Calculated properties

r2SCAN+U predicts that the calcium manganese hafnium oxide CaMn$_{2}$HfO$_{6}$ [No. 146] has an absolute value of the nuclear quadrupole coupling constant of hafnium of 1681 MHz and a highest Hf NQR frequency of 360 MHz.
DFT-r2SCAN gives the copper scandium tin sulfide CuScSnS$_{4}$ [No. 74] a bulk modulus of 80 GPa.